Within the study of a defect in HSE06 (with r2SCAN's lattice and size correction), the point defect V_{N} in MgAl4GeN6 (P21) is found to have an E_A − E_VBM of the defect (HSE06) of 3.97 eV, a depth of the deepest anion vacancy level from the nearest band edge (HSE06) of 1.47 eV and a donor ionisation energy E_C − E_D calculated with HSE06 of 1.47 eV.